Computed values

barium iron hydride Ba2FeH6 (#225) by revTPSS => cell volume V 473.8 Å³, number of formula units Z 4
Sn2HfGeN4 (#8) by OFR2 => cell volume V 243.3 Å³, number of formula units Z 2
H4GeNI3 (#146) by rev-vdW-DF2 (remark: doubtful: it relaxed to a cell whose proportions differ from the given one's by over 8%) => cell volume V (hexagonal axes, Z = 3) 622.9 Å³, volume per atom 23.07 Å³
holmium palladium antimonide Ho5PdSb2 (#62) by r2SCAN+rVV10 => cell volume V 836.5 Å³, number of formula units Z 4
CsRb2OCl (#140) by GGA-PBEsol => cell volume V (20 atoms) 633.6 Å³
NbCo4Ag intermetallic (#216) by LDA => cell volume V (Z = 4) 283.1 Å³
ReRuIr4 (P2/m) by r²SCAN => cell volume V (Z = 1) 85.31 Å³, volume per atom 14.22 Å³
MoCu2Al (P4mm) by rSCAN => cell volume V 52.96 Å³, number of atoms in the cell 4